| compound | space group | functional | volume [Å³ per atom] |
|---|---|---|---|
| C₅N₄ | No. 161 | HSE06+D3(BJ) | 14 |
| CuGaAl2O5 | Pmn21 | r2SCAN | 10 |